Simulation summary

crystal	space group	case	method	surface electron affinity [eV]
chalcopyrite ZnSiN₂	-	(110) surface, terminated by N over ZnSi, from the bulk band edges	DFT (r2SCAN)	2.77
NaH₄PO₈S	P2₁, No. 4	(001) surface, terminated by O over Na, from the bulk band edges	hybrid DFT (HSE06)	0.91